Simulation summary

- Sc2AuBiO6 in C2/m: r2SCAN+rVV10 volume of the conventional unit cell 270.8 Å³, number of formula units Z 2
- HgZn2Se3 in I212121: DFT (PBEsol) unit cell volume 523.1 Å³, number of formula units Z 4
- TiHfSi2O8 in I-4m2: LAK unit cell volume 248.7 Å³, number of formula units Z 2
- GaScIn2N4 in Cm: DFT (PBE) volume of the unit cell (16 atoms) 190.5 Å³
- TiCu5 in F-43m: SCAN+rVV10 unit-cell volume (Z = 4) 293.1 Å³
- PtSn3Se7S in Cm: DFT (PBEsol) volume of the conventional unit cell (Z = 2) 608.5 Å³, volume per atom 25.35 Å³
- MnAgF4 in P21/c: DFT (PBE) unit-cell volume (12 atoms) 178.0 Å³
- Hf5C2N3 in R-3m: DFT (PBEsol) conventional cell volume (hexagonal axes) 352.2 Å³, number of atoms in the cell 30, volume per atom 11.74 Å³